Computed values

Crystal	Functional	Remark	Result
I-42d CuInS2 (101)/P4mm BaTiO3 (110) interface, coincidence cell 2	r2SCAN+rVV10	-	work of separation W_sep 0.905 J m-2; shortest nearest-neighbor distance across the interface 2.08 angstrom; interface dipole 1.33 eV
Pnma Ca2Sn (101)/C2/m MgV2O6 (001) interface	r2SCAN+rVV10	-	work of separation W_sep 1.95 J m-2; shortest nearest-neighbor distance across the interface 2.20 angstrom; interface dipole -1.54 eV
P-421c Pd4S(110) on C2/m Ca3V2O8(100)	r2SCAN+rVV10	this method failed a lab check: work of separation	work of separation W_sep 1.23 J m-2
Immm Nb3B4 (001)/R-3m NaErS2 (0001) interface	r2SCAN+rVV10	this method failed a lab check: work of separation	work of separation W_sep 0.75 J m-2
I4/mmm Sr4P2O (001)/P42/mnm NiF2 (100) interface	r2SCAN+rVV10	-	work of separation W_sep 1.01 J m-2; shortest nearest-neighbor distance across the interface 2.30 angstrom; interface dipole -2.07 eV
I41/amd HfSiO4 (100)/F-43m ZnTe (110) interface	r2SCAN+rVV10	-	work of separation W_sep 0.740 J m-2; shortest nearest-neighbor distance across the interface 2.04 angstrom; interface dipole -0.139 eV
P63/mmc Cd (0001)/Pm-3m NdHg (110) interface, coincidence cell 3	r2SCAN+rVV10	-	work of separation W_sep 1.53 J m-2; shortest nearest-neighbor distance across the interface 2.85 angstrom; work function of Cd minus that of NdHg 0.354 eV
I4/mmm Sr3Ti2O7 (001)/I-42d MgGeP2 (001) interface	r2SCAN+rVV10	-	work of separation W_sep 1.13 J m-2; shortest nearest-neighbor distance across the interface 1.73 angstrom; interface dipole -3.38 eV
Pnma Ru4Si3 (001)/R32 Ni3S2 (10-11) interface	r2SCAN+rVV10	-	work of separation W_sep 2.54 J m-2; shortest nearest-neighbor distance across the interface 2.26 angstrom; work function of Ru4Si3 minus that of Ni3S2 -0.137 eV
Fm-3m Au (111)/F-43m ZnTe (110) interface	r2SCAN+rVV10	this method failed a lab check: work of separation	work of separation W_sep 0.870 J m-2
Aea2 Si2CN4(100) on F-43m ScNiSb(110)	r2SCAN+rVV10	-	work of separation W_sep 1.39 J m-2; shortest nearest-neighbor distance across the interface 2.04 angstrom; interface dipole 1.02 eV
R-3m Bi2Se3 (0001)/R-3c GaF3 (01-12) interface	r2SCAN+rVV10	-	work of separation W_sep 0.22 J m-2; shortest nearest-neighbor distance across the interface 2.91 angstrom; interface dipole -0.39 eV